r²SCAN+U gives KBaMnO₄ [Pnma] an elastic stiffness C11 of 89.1 GPa, an elastic stiffness C12 of 36.5 GPa, an elastic stiffness C13 of 39.3 GPa, an elastic stiffness C22 of 87.0 GPa, an elastic stiffness C23 of 32.9 GPa and an elastic stiffness C33 of 91.1 GPa.
r²SCAN+rVV10 predicts that CsTbCdSe3 [Cmcm] has an elastic stiffness C11 of 64.8 GPa, an elastic stiffness C12 of 15.6 GPa, an elastic stiffness C13 of 14.1 GPa, an elastic stiffness C22 of 35.1 GPa, an elastic stiffness C23 of 10.5 GPa and an elastic stiffness C33 of 81.1 GPa.
DFT (r2SCAN) predicts that Sc₆P₃Se₂S [C2/m] has an elastic stiffness C11 of 209 GPa, an elastic stiffness C12 of 36.7 GPa, an elastic stiffness C13 of 41.6 GPa, an elastic stiffness C22 of 183 GPa, an elastic stiffness C23 of 71.3 GPa and an elastic stiffness C33 of 175 GPa.
r²SCAN+U gives BaVF6 [P-1] an elastic stiffness C24 of 2.9 GPa, an elastic stiffness C25 of 8.8 GPa, an elastic stiffness C26 of 0.8 GPa, an elastic stiffness C34 of 8.3 GPa, an elastic stiffness C35 of 3.8 GPa and an elastic stiffness C36 of 6.0 GPa.
DFT (r2SCAN) predicts that LaMn₆As₄ [P-6m2] has an elastic stiffness C11 of 135 GPa, an elastic stiffness C12 of 29.4 GPa, an elastic stiffness C13 of 42.2 GPa, an elastic stiffness C33 of 157 GPa and an elastic stiffness C44 of 41.5 GPa.
DFT (r2SCAN) predicts that ZrNF [P21/c] has an elastic stiffness C11 of 258 GPa, an elastic stiffness C12 of 92.9 GPa, an elastic stiffness C13 of 108 GPa, an elastic stiffness C22 of 338 GPa, an elastic stiffness C23 of 70.8 GPa and an elastic stiffness C33 of 347 GPa.
r²SCAN+rVV10 gives MgMnIn₄Se₈ [R3m] an elastic stiffness C11 of 102 GPa, an elastic stiffness C12 of 49.4 GPa, an elastic stiffness C13 of 39.5 GPa, an elastic stiffness C33 of 98.5 GPa, an elastic stiffness C44 of 17.3 GPa and an elastic stiffness C14 of 11.0 GPa.
r²SCAN+U predicts that Zn₂NiWO₆ [P2₁/c] has an elastic stiffness C46 of 5.1 GPa.
DFT (r2SCAN) gives Y₆P₃Se₂S [C2/m] an elastic stiffness C44 of 87.9 GPa, an elastic stiffness C55 of 50.6 GPa, an elastic stiffness C66 of 46.0 GPa, an elastic stiffness C15 of 20.9 GPa, an elastic stiffness C25 of -9.9 GPa and an elastic stiffness C35 of -6.7 GPa.
DFT (r2SCAN) predicts that ScMgIrZn [F-43m] has an elastic stiffness C11 of 147 GPa, an elastic stiffness C12 of 102 GPa and an elastic stiffness C44 of 71.6 GPa.
DFT (r2SCAN) gives YTiSi₃ [P6₃/mmc] an elastic stiffness C11 of 212 GPa, an elastic stiffness C12 of 91.4 GPa, an elastic stiffness C13 of 53.3 GPa, an elastic stiffness C33 of 189 GPa and an elastic stiffness C44 of 66.0 GPa.
DFT (r2SCAN) gives L21 Rh₂MnAl an elastic stiffness C11 of 284 GPa, an elastic stiffness C12 of 154 GPa and an elastic stiffness C44 of 120 GPa.
DFT (r2SCAN) gives quaternary Heusler MnCoRhSn an elastic stiffness C11 of 227 GPa, an elastic stiffness C12 of 139 GPa and an elastic stiffness C44 of 108 GPa.
DFT (r2SCAN) gives SrCaPd2Ga4 [Amm2] an elastic stiffness C44 of 18.8 GPa, an elastic stiffness C55 of 18.2 GPa and an elastic stiffness C66 of 50.6 GPa.
DFT (r2SCAN) gives PdZn₂ [C2/c] an elastic stiffness C11 of 231 GPa, an elastic stiffness C12 of 104 GPa, an elastic stiffness C13 of 63.6 GPa, an elastic stiffness C22 of 214 GPa, an elastic stiffness C23 of 109 GPa and an elastic stiffness C33 of 250 GPa.
DFT (r2SCAN) predicts that TlCr₅Se₈ [C2/m] has an elastic stiffness C11 of 90.6 GPa, an elastic stiffness C12 of 29.9 GPa, an elastic stiffness C13 of 34.1 GPa, an elastic stiffness C22 of 122 GPa, an elastic stiffness C23 of 33.3 GPa and an elastic stiffness C33 of 86.6 GPa.
DFT (r2SCAN) gives AuSiF₆ [P-1] an elastic stiffness C44 of 23.5 GPa, an elastic stiffness C55 of 24.8 GPa, an elastic stiffness C66 of 13.8 GPa, an elastic stiffness C14 of 13.6 GPa, an elastic stiffness C15 of -10.3 GPa and an elastic stiffness C16 of -2.7 GPa.
DFT (r2SCAN) predicts that HoReB4 [Pbam] has an elastic stiffness C11 of 525 GPa, an elastic stiffness C12 of 109 GPa, an elastic stiffness C13 of 109 GPa, an elastic stiffness C22 of 525 GPa, an elastic stiffness C23 of 115 GPa and an elastic stiffness C33 of 483 GPa.
DFT (r2SCAN) gives B33 ZrNi [Cmcm] an elastic stiffness C11 of 197 GPa, an elastic stiffness C12 of 102 GPa, an elastic stiffness C13 of 131 GPa, an elastic stiffness C22 of 210 GPa, an elastic stiffness C23 of 123 GPa and an elastic stiffness C33 of 213 GPa.
r²SCAN+rVV10 gives C₁₄H₁₂CoN₄O₂ [C2/c] an elastic stiffness C44 of 5.8 GPa, an elastic stiffness C55 of 7.7 GPa, an elastic stiffness C66 of 7.1 GPa, an elastic stiffness C15 of 1.4 GPa, an elastic stiffness C25 of 4.3 GPa and an elastic stiffness C35 of 2.9 GPa.
DFT (r2SCAN) gives Ta₃WMo [P-1] an elastic stiffness C24 of -5.0 GPa, an elastic stiffness C25 of 6.3 GPa, an elastic stiffness C26 of -11.9 GPa, an elastic stiffness C34 of 8.6 GPa, an elastic stiffness C35 of 9.7 GPa and an elastic stiffness C36 of -3.0 GPa.
DFT (r2SCAN) predicts that Sc₄AsTe₃ [I4/mmm] has an elastic stiffness C11 of 173 GPa, an elastic stiffness C12 of 23.1 GPa, an elastic stiffness C13 of 27.7 GPa, an elastic stiffness C33 of 123 GPa, an elastic stiffness C44 of 25.8 GPa and an elastic stiffness C66 of 29.1 GPa.
DFT (r2SCAN) predicts that SrNi₂GeP [I4mm] has an elastic stiffness C11 of 190 GPa, an elastic stiffness C12 of 31.6 GPa, an elastic stiffness C13 of 45.8 GPa, an elastic stiffness C33 of 58.1 GPa, an elastic stiffness C44 of 58.1 GPa and an elastic stiffness C66 of 34.3 GPa.
DFT (r2SCAN) predicts that K₂H₂P₂O₆·2H₂O [P2₁/c] has an elastic stiffness C11 of 47.3 GPa, an elastic stiffness C12 of 17.5 GPa, an elastic stiffness C13 of 19.0 GPa, an elastic stiffness C22 of 53.8 GPa, an elastic stiffness C23 of 27.5 GPa and an elastic stiffness C33 of 42.7 GPa.